Simulation summary

HSEsol gives rock-salt YS (#225) a theoretical bandgap of 0.00 eV. Measurements on it find a band gap of 0 eV (a metal, no gap).

QSGW predicts that LaAlH6 (R-3m) has a theoretical bandgap of 4.51 eV.

HSE06 predicts that BiInTe₃ (#12) has a theoretical bandgap of 0.00 eV.

r2SCAN+rVV10 gives Cs₂O (#164) a theoretical bandgap of 1.43 eV. Experimentally, Cs2O (R-3m) has a band gap of 2.0 eV.

DD-r2SCANH with spin-orbit coupling predicts that RbTaO₃ (#160) has a theoretical bandgap of 4.49 eV.

HSE06 predicts that LaMoN₃ (#99) has a theoretical bandgap of 0.00 eV.

GGA-PBEsol predicts that La2N (R-3m) has a theoretical bandgap of 0.00 eV.

GW (G₀W₀@PBE) predicts that rock-salt BaSe has a theoretical bandgap of 3.10 eV. In experiments on it, the band gap is 3.7 eV.

r²SCAN predicts that Be₇GeN₆ (#166) has a theoretical bandgap of 4.37 eV.

WC gives anatase TiO₂ (#141) a theoretical bandgap of 2.08 eV. In experiments on TiO2 (I41/amd), the band gap is 3.3 eV (anatase, 298 K, stated as direct).

GGA-PBE predicts that Ti₂CGa (#194) (on the lattice of Ti2CSn) has a theoretical bandgap of 0.00 eV.

HSE06@PBE gives Li₃Sb (#225) (-0.5% uniaxial strain along [111]) a theoretical bandgap of 1.20 eV. In the lab, unstrained Li3Sb (β, Fm-3m) shows a band gap of 1.25 eV.

r²SCAN gives rutile MgF2 (P42/mnm) (+1.6% biaxial strain in the (001) plane) a theoretical bandgap of 7.68 eV. Measurements on unstrained MgF2 (P42/mnm) find an optical gap of 11.8 eV (single crystal).

r²SCAN predicts that CuMgCl₃ (#167) has a theoretical bandgap of 2.86 eV.

GW (G₀W₀@PBE) gives α-LiAlO₂ (#166) a theoretical bandgap of 9.25 eV.

r2SCAN+rVV10 gives LaYbSb (#139) a theoretical bandgap of 0.00 eV.

HSE06 gives rhombohedral Al₄C₃ a theoretical bandgap of 2.16 eV. Experiment gives it a band gap of 2.0 eV (approximate value).

GGA-PBEsol gives ScIn₂GaO₆ (#146) (-2% uniaxial strain along [1-100]) a theoretical bandgap of 2.45 eV.

HSE06 predicts that K₂BaSnTe₄ (#121) has a theoretical bandgap of 1.56 eV.

HSE06@PBE predicts that ZnIn2Te4 (I-4) (-0.8% biaxial strain in the (001) plane) has a theoretical bandgap of 1.43 eV. Experiment gives unstrained ZnIn2Te4 (I-4) a band gap of 1.4 eV (indirect, photoconductivity).

HSE06 gives SrCd₂As₂ (#164) a theoretical bandgap of 1.02 eV.

r2SCAN+D3(BJ) predicts that LiN₃ (#166) has a theoretical bandgap of 4.00 eV.

HSE06 gives CaHg2B6O12 (C2) a theoretical bandgap of 5.11 eV.

r2SCAN+rVV10 predicts that KCu4P2 (Cmmm) has a theoretical bandgap of 0.00 eV.